1. Hg2CdSeTe2 (Cm): r2SCAN meta-GGA cell volume V (12 atoms) 399.8 Å³
2. TiVC2 (R-3m): MACE-MPA-0 (machine-learned potential) volume of the unit cell (hexagonal axes) 113.8 Å³, number of formula units Z 3, volume per atom 9.483 Å³
3. tetragonal magnesium boron nitride (Mg3BN3) (No. 123): HSE06 hybrid DFT unit cell volume (Z = 1) 74.38 Å³
4. 1T-niobium ditelluride (No. 164): PBE+D3(BJ) unit cell volume 75.30 Å³, number of formula units Z 1
5. rhombohedral Ir2Cu2Pd (No. 166): HSE03 volume of the conventional unit cell (hexagonal axes) 202.9 Å³, number of formula units Z 3
6. rhombohedral YbUO4 (No. 166): r²SCAN+rVV10 cell volume (hexagonal axes, 18 atoms) 223.9 Å³, volume per atom 12.44 Å³
7. Sn5Ge11 (Pm): DFT-LDA unit-cell volume 403.5 Å³, number of formula units Z 1
8. rhombohedral NaCdBr3 (No. 148): MACE-MPA-0 (machine-learned potential) unit cell volume (hexagonal axes, Z = 6) 915.3 Å³, volume per atom 30.51 Å³
9. orthorhombic NbW2Mo9 (No. 71): DFT (PBEsol) unit cell volume 373.2 Å³, number of atoms in the cell 24, volume per atom 15.55 Å³
10. hexagonal NaBeSb (No. 194): r²SCAN+D3(BJ) cell volume V (6 atoms) 134.3 Å³
11. orthorhombic Y3Cu4SiGe3 (No. 44): r2SCAN meta-GGA conventional cell volume 381.4 Å³, number of atoms in the cell 22
12. rock-salt cobalt monocarbide: MS-B86bl unit cell volume 63.32 Å³, number of atoms in the cell 8, volume per atom 7.915 Å³
13. hexagonal Y3Ni2Ag3 (No. 189): DFT (PBEsol) unit cell volume (8 atoms) 156.6 Å³
14. trigonal Gd2GeBr2 (No. 164): r²SCAN+rVV10 unit cell volume 147.6 Å³, number of atoms in the cell 5
15. delafossite copper scandium oxide (No. 166): HSE06 hybrid DFT volume of the conventional unit cell (hexagonal axes, Z = 3) 153.4 Å³
16. orthorhombic BaZn2 (No. 74): r2SCAN meta-GGA conventional cell volume (12 atoms) 308.4 Å³, volume per atom 25.70 Å³
17. SrHg2Ge2 (I4/mmm): DFT (PBEsol) unit cell volume (10 atoms) 241.1 Å³
18. orthorhombic mercury thiogallate (HgGa2S4) (No. 40): r2SCAN meta-GGA conventional cell volume (Z = 4) 644.0 Å³
19. rhombohedral Ag2Cr3TaS8 (No. 166): r2SCAN meta-GGA cell volume V (hexagonal axes) 810.6 Å³, number of atoms in the cell 42, volume per atom 19.30 Å³
20. triclinic C14H30CuN8O2S2 (No. 2): r²SCAN+rVV10 conventional cell volume (Z = 1) 489.6 Å³
21. rhombohedral Au3NbSeTe3 (No. 160): HSE06 hybrid DFT unit cell volume (hexagonal axes, 24 atoms) 731.6 Å³
22. rhombohedral Ta6Nb6PdPt3 (No. 146): r2SCAN meta-GGA unit cell volume (hexagonal axes, Z = 3) 829.2 Å³
23. monoclinic Cs3LaLu2S6 (No. 12): r2SCAN meta-GGA cell volume 707.6 Å³, number of atoms in the cell 24, volume per atom 29.48 Å³
24. PtSe (P42/mmc): DFT (PBEsol) cell volume 85.18 Å³, number of formula units Z 2
25. Fe2Te3O8 (C2/c): PBE+U conventional cell volume (52 atoms) 821.1 Å³
26. rhombohedral CuGaTi2O6 (No. 146): DFT (PBEsol) unit cell volume (hexagonal axes, Z = 3) 301.8 Å³
27. triclinic BaBi2F12 (No. 2): rVV10 cell volume V (15 atoms) 224.9 Å³
28. NaZnSb (P4/nmm): DFT (PBEsol) cell volume V (Z = 2) 143.0 Å³
29. tetragonal tricobalt boride (Co3B) (No. 82): r2SCAN meta-GGA unit cell volume 293.8 Å³, number of atoms in the cell 32
30. Lu3Sc4MgIr8 (Pmmm): r2SCAN meta-GGA volume of the conventional unit cell (Z = 1) 273.0 Å³, volume per atom 17.06 Å³
31. cubic Pb2FeNbO6 (No. 225): r2SCAN meta-GGA (remark: not the ground state) cell volume V 511.6 Å³, number of atoms in the cell 40
32. monoclinic Bi2Se3O10 (No. 15): DFT (PBE) cell volume V 960.3 Å³, number of formula units Z 4, volume per atom 16.00 Å³